First-principles data

According to r²SCAN, ZnIrAsO₆ (P3̄1c) has a states at the Fermi level of 0.091 per eV per atom.
At the r²SCAN level, BaCo6As4 (I4/mmm) shows a states at the Fermi level of 0.43 per eV per atom.
According to r²SCAN, MgTi₅Rh₆ (Immm) has a states at the Fermi level of 1.00 per eV per atom.
At the r²SCAN level, BaNi₈P₄ (I4/m) shows a states at the Fermi level of 0.57 per eV per atom.
According to r²SCAN, Y₂Pd₃AgGe₄ (P4̄m2) has a states at the Fermi level of 0.38 per eV per atom.
At the r²SCAN level, EuCoOS (P6₃mc) shows a states at the Fermi level of 0.37 per eV per atom.
At the r²SCAN level, Y₂PdCu₃Al₄ (P4̄m2) shows a states at the Fermi level of 0.47 per eV per atom.
At the r²SCAN level, Nb₅Pt₄Au (P4/mmm) shows a states at the Fermi level of 0.58 per eV per atom.
At the r²SCAN level, Mn₂NbGa (Fm3̄m) shows a states at the Fermi level of 0.59 per eV per atom.
At the r²SCAN level, Chevrel MgMo₆S₈ shows a states at the Fermi level of 0.61 per eV per atom.
At the r²SCAN level, ZrMoSi (Pnma) shows a states at the Fermi level of 0.42 per eV per atom.
At the r²SCAN level, Y10PtAl3 (P63/mmc) shows a states at the Fermi level of 0.74 per eV per atom.
According to r²SCAN, HfCu2Al5 (I4/mmm) has a states at the Fermi level of 0.25 per eV per atom.
According to r²SCAN, NiS (nickel monosulfide) (P4₂/mnm) has a states at the Fermi level of 0.66 per eV per atom.
At the r²SCAN level, Zr₄Ru₃Zn (Pmmm) shows a states at the Fermi level of 0.29 per eV per atom.
At the r²SCAN level, Co₃IrGa₄ (I4/mmm) shows a states at the Fermi level of 0.28 per eV per atom.
According to r²SCAN, La4IrIn2 (C2/m) has a states at the Fermi level of 1.02 per eV per atom.
According to r²SCAN, CaAu₂ZnGa₂ (P3̄m1) has a states at the Fermi level of 0.31 per eV per atom.
At the r²SCAN level, YScNi₂Si₄ (Amm2) shows a states at the Fermi level of 0.35 per eV per atom.
At the r²SCAN level, Ca₂Au₃GaAl₄ (P4̄m2) shows a states at the Fermi level of 0.41 per eV per atom.
According to r²SCAN, Zr2Ti (Cmcm) has a states at the Fermi level of 0.91 per eV per atom.
According to r²SCAN, Sr₅Ga₄ (C2/m) has a states at the Fermi level of 0.59 per eV per atom.
At the r²SCAN level, La₂Au₃ZnGa₄ (P4̄m2) shows a states at the Fermi level of 0.41 per eV per atom.
At the r²SCAN level, U₂CuSb₄ (P4̄m2) shows a states at the Fermi level of 0.56 per eV per atom.